Calculated properties

PBEsol run on RePd5 (Cmmm) finished: conventional cell volume (Z = 2) = 173.4 Å³, volume per atom = 14.45 Å³
AM05 run on silver antimony selenide (AgSbSe2) (P3m1) finished: conventional cell volume = 118.9 Å³, number of formula units Z = 1